Calculations on Ti3MoRh in Cmcm with r2SCAN yield a unit cell volume (Z = 4) of 310.0 Å³.

Calculations on NiRhAl4 in P3m1 with PET-OMat-S (machine-learned potential) yield a conventional cell volume (6 atoms) of 86.64 Å³ and a volume per atom of 14.44 Å³.

With PBEsol, we obtain for In4AsN3 in Pm-3m a conventional cell volume of 122.7 Å³ and a number of formula units Z of 1.

Calculations on LiCuSi2B12 in Cc with r2SCAN yield a cell volume V (Z = 4) of 566.4 Å³.